formula  space group  method  remark  magnetic moment [μB per formula unit]
Co6GaTa  P4/mmm, #123  PBEsol  doubtful; another spin order may be lower  5.24
Cs3Cu2F9Hg  C2, #5  r2SCAN+U  -  0.00
Cd6PdRb2  C2/m, #12  r2SCAN  -  0.00
Si2CO6  R-3m  r2SCAN  -  0.00
F6MnMo  R-3, #148  PBEsol  -  7.00
AsGe2KPt  I4mm, #107  r2SCAN+rVV10  -  0.00
Ca7ZnGe16O40  Cm  r2SCANh  -  0.00
CrGd2O8Si  I-4, #82  r2SCAN  -  0.00
Fr2Se3U  Cmcm, #63  r2SCAN+rVV10  -  0.00
Br8GeSb  C2, #5  r2SCAN+rVV10  -  0.00
B3GaMoTa  Cmcm, #63  r2SCAN  -  0.00
Al4CrO5(OH)5  Cm  r2SCAN+rVV10  -  0.00
SnReS2Se2  P3m1  LDA  another spin order may be lower  0.79
CuFePd3  Cmcm, #63  GAM  -  4.05
SeTa2  P4/nmm, #129  r2SCAN+rVV10  -  0.00
FeCrTe5  P21/c  r2SCAN+rVV10  -  0.00